compound & space group & system & method & remark & result & measured \\
\hline
Pd$_{7}$BiTe$_{2}$ & I4/mmm & - & r2SCAN & - & Pd–Te nearest-neighbor distance 2.65 Å; Pd–Bi nearest-neighbor distance 2.87 Å; distance between nearest palladium atoms 2.87 Å & - \\
Nb$_{2}$CoIrNi$_{8}$ & P$\bar{4}$m2 & - & PBEsol & - & spin polarization near the Fermi level -27.29 %; maximum atom-resolved spin moment 1.446 μ_B & - \\
Cs$_{3}$KW$_{2}$S$_{8}$(010) surface & Pbcn & against: water & r²SCAN+rVV10 & - & depth of the valence band maximum below the vacuum level in semilocal DFT 5.07 eV; depth of the conduction band minimum below the vacuum level in semilocal DFT 2.75 eV & - \\
Y$_{2}$ThSi$_{4}$ & Immm & - & r2SCAN & - & real part ε$_{1}$ of the complex permittivity for 633 nm light -3.9; imaginary relative permittivity (2nk) at 633 nm 18 & - \\
K2MnVCl6 & P21/c & - & r²SCAN+U & - & per-atom electron population of the occupied K(3p) states 6.0; VBM-referenced center of mass of the occupied K 3p partial DOS -13.13 eV; per-atom electron population of the occupied Mn(3d) states 5.2; VBM-referenced center of mass of the occupied Mn 3d partial DOS -4.14 eV; per-atom electron population of the occupied V(3d) states 3.6; VBM-referenced center of mass of the occupied V 3d partial DOS -0.88 eV & - \\
NaMnCrF$_{6}$ & P321 & - & HSE06 & - & max abs(m) in Mn atomic spheres 4.26 μ_B; max abs(m) in Cr atomic spheres 2.44 μ_B & - \\
Tl$_{2}$Ga$_{2}$STe$_{3}$ & P3m1 & - & rVV10 & - & bulk modulus K 26 GPa & - \\
In0.375Ga0.625As0.0625Sb0.9375/In0.0625Al0.25Ga0.6875Sb on In0.125Al0.875Sb(001) & - & - & HSE06 with spin–orbit coupling & - & band offset CBM(In$_{0.0625}$Al$_{0.25}$Ga$_{0.6875}$Sb) − CBM(In$_{0.375}$Ga$_{0.625}$As$_{0.0625}$Sb$_{0.9375}$) 0.353 eV; band offset VBM(In$_{0.375}$Ga$_{0.625}$As$_{0.0625}$Sb$_{0.9375}$) − VBM(In$_{0.0625}$Al$_{0.25}$Ga$_{0.6875}$Sb) 0.0938 eV; calculated band gap of In$_{0.375}$Ga$_{0.625}$As$_{0.0625}$Sb$_{0.9375}$ 0.246 eV; calculated band gap of In$_{0.0625}$Al$_{0.25}$Ga$_{0.6875}$Sb 0.693 eV & - \\
PdSiTe & Pca21 & +3% biaxial strain in the (100) plane & PBEsol & doubtful: the average over energy may be far from the value at the Fermi level itself, and can even change the other way & electronic density of states near the Fermi level (within about 0.4 eV) 0.229 states/eV per atom & - \\
Cu$_{2}$Al$_{2}$TeSe$_{3}$ & C2 & aluminum-on-copper antisite, defect formation energy minimized over growth conditions & r²SCAN with HSE06 band edges & further charges may be stable & formation energy at the VBM for charge state +2 -0.32 eV; formation energy at the VBM for charge state 0 2.41 eV; formation energy at the VBM for charge state -1 5.05 eV; formation energy at the VBM for charge state -2 7.08 eV & - \\
Tl₂PtCl₆ & Fm-3m & T = 300 K & r²SCAN+rVV10 & - & κ$_{ph}$ 0.48 W/m·K; lattice thermal conductivity without isotope scattering 0.49 W/m·K; κ$_{ph}$ with boundary scattering for 100 nm grains 0.41 W/m·K; lattice contribution to the thermal diffusivity 0.31 mm²/s; C$_{V}$/V 1.54 MJ/(m³ K); mode-heat-capacity-weighted average anharmonic linewidth as a percentage of frequency 5.7 & - \\
NaCrMo$_{2}$O$_{8}$ & C2/c & - & r²SCAN+U & - & magnetic moment per atom 0.0 μB per atom & - \\
L11 PtCu & R-3m & - & r2SCAN & - & interband part of Im ε(ω) at a photon energy of 0.5 eV 63; interband part of Im ε(ω) at a photon energy of 0.75 eV 50; interband part of Im ε(ω) at a photon energy of 1 eV 39; interband part of Im ε(ω) at a photon energy of 1.25 eV 28; interband part of Im ε(ω) at a photon energy of 1.5 eV 21; interband part of Im ε(ω) at a photon energy of 2 eV 17 & - \\
sulvanite-type Cu$_{3}$TaTe$_{4}$ & - & - & r²SCAN with the gap of HSE06, with independent particles & - & film k at 248 nm 1.39; refractive index n of the film at 248 nm 2.46 & - \\
Sr2Bi2O2Se3 & C2/m & holes & r²SCAN with spin–orbit coupling & The undoped crystal's own electrons and holes change the coefficient by 10 μV/K or more up to 10¹⁸ per cm³ at 900 K, and the second set's often at heavier doping and lower temperature too. Those values hang on the gap, and on giving electrons and holes the same relaxation time. r2SCAN usually makes a gap too narrow. HSE06 gives these bands a gap of 1.24 eV & thermoelectric power (TEP) at 900 K with doping of 1e+18 per cubic centimetre 582 μV/K; thermoelectric power (TEP) at 900 K with doping of 1e+19 per cubic centimetre 431 μV/K; thermoelectric power (TEP) at 900 K with doping of 1e+20 per cubic centimetre 246 μV/K; thermoelectric power (TEP) at 900 K with doping of 1e+21 per cubic centimetre 92 μV/K & - \\
TlAgZn2As2Se4S2 & I222 & (011) surface & r2SCAN & may be polar & surface energy per unit area 0.4 J m⁻² & - \\
NbVSn$_{4}$ & I4/mcm & - & r2SCAN & - & absolute value of the spin moment μ$_{S}$ at the Nb site (SOC included) 1.12 μ_B; absolute value of the spin moment μ$_{S}$ at the V site (SOC included) 1.57 μ_B; spin contribution to the total magnetic moment with SOC 0.06 μB per formula unit & - \\
HgPdP$_{2}$O$_{7}$ & C2/c & - & r2SCAN & - & calculated band gap 1.8 eV & - \\
α-MgSO$_{4}$ & - & - & HSE06+BSE & - & E$_{B}$ of the lowest-lying direct exciton 1.161 eV; refractive index at 589 nm including excitonic effects 1.653 & refractive index 1.56 (orthorhombic, at 589 nm, single value) \\
GaSbSeTe$_{2}$ & C2/m & - & HSE06+D3(BJ) & doubtful: it relaxed to a cell whose proportions differ from the given one's by over 8% & calculated direct band gap 0.325 eV & - \\
Ag2CdZn3Ga2S8 & P1 & Zn vacancy, site 1a at 0.49 0.83 0.76, in the growth that favours it most & r²SCAN with HSE06 band edges & further charges may be stable & formation energy with the Fermi level at midgap 1.10 eV & - \\
interface between amorphous Al$_{0.8}$Si$_{0.2}$O$_{1.6}$ and ML tungsten diselenide & - & - & r²SCAN with hybrid band edges & a learned potential made the glass; this method failed its lab check & band offset CBM(Al$_{0.8}$Si$_{0.2}$O$_{1.6}$) − CBM(WSe$_{2}$) 1.644 eV; band offset VBM(WSe$_{2}$) − VBM(Al$_{0.8}$Si$_{0.2}$O$_{1.6}$) 4.126 eV & - \\
Ca3MnCuO5 & Imm2 & - & MS1 & - & E$_{f}$ -2.3 eV atom⁻¹ & - \\
La$_{2}$AgSi$_{3}$ & Fmmm & - & r2SCAN & - & E$_{f}$ -0.7 eV atom⁻¹ & - \\
tetragonal Rb2TeBr6 & I4/m & electrons & HSE06 with spin–orbit coupling & - & peak thermoelectric power factor per relaxation time at 300 K 11 ×10¹⁰ W/(m K² s); peak thermoelectric power factor per relaxation time at 600 K 26 ×10¹⁰ W/(m K² s); peak thermoelectric power factor per relaxation time at 900 K 34 ×10¹⁰ W/(m K² s) & - \\
Ba$_{3}$CaRu$_{2}$S$_{9}$ & P$\bar{3}$m1 & - & LDA & - & electronic density of states near the Fermi level (within about 0.4 eV) 0.751 states/eV per atom & - \\
Co4Ni5 & I4/mmm & - & SOGGA & - & electronic density of states near the Fermi level (within about 0.2 eV) 1.001 states/eV per atom; spin polarization near the Fermi level -68.44 %; maximum atom-resolved spin moment 1.642 μ_B & - \\
Fd-3m MgAl2O4(100) on Fd-3m Si(110), fit 3 & - & - & r²SCAN+rVV10 & - & shortest distance across the interface 1.68 Å & - \\
Ba$_{3}$Rh(CN)$_{3}$ & P6$_{3}$/m & - & r2SCAN & - & α$_{a}$ (300 K) 7.1 ×10⁻⁶ K⁻¹; α$_{b}$ (300 K) 7.1 ×10⁻⁶ K⁻¹; coefficient of thermal expansion (CTE) in the c direction at 300 K 18.4 ×10⁻⁶ K⁻¹ & - \\
La$_{2}$Fe$_{2}$Ge$_{2}$C & C2/m & - & r2SCAN & - & E$_{f}$ -0.5 eV atom⁻¹ & - \\
NiTa$_{4}$S$_{8}$ & P6$_{3}$/mmc & - & r2SCAN & - & Ni-site V$_{zz}$ -0.14 ×10²¹ V/m²; (V$_{xx}$ − V$_{yy}$)/V$_{zz}$ at the Ni site 0.00; absolute value of the nuclear quadrupole coupling constant of nickel 0.566 MHz; Ni NQR frequency ν$_{NQR}$ (highest line) 0.283 MHz & - \\
Na$_{3}$NiOs$_{2}$O$_{9}$ & P$\bar{3}$m1 & - & r²SCAN+U & - & Ni-site V$_{zz}$ -0.24 ×10²¹ V/m²; absolute value of the nuclear quadrupole coupling constant of nickel 0.927 MHz; Ni NQR frequency ν$_{NQR}$ (highest line) 0.464 MHz & - \\